| formula | space group | theory | remark | net magnetic moment [μB/formula unit] |
|---|---|---|---|---|
| In(H2PO2)3 | R-3 | r2SCAN | - | 0.00 |
| K2MnS2 | Ibam | r²SCAN+rVV10 | - | 0.00 |
| monoclinic Cd₃I₅ | C2/m | r²SCANh | - | 0.00 |
| rhombohedral Li₄(O₂)F₃ | R3̄m | r2SCAN | the magnetic order is undecided | 1.00 |
| monoclinic Pd₃PtNi₈ | C2/m | PBEsol | another spin order may be lower | 6.59 |
| Mn3SnO | P-4m2 | LAK | - | 0.00 |
| orthorhombic Er₂Au | Pnma | r2SCAN | 4f moments left out | 0.00 |
| cubic MgTiRhIr | F4̄3m | PBEsol | - | 0.00 |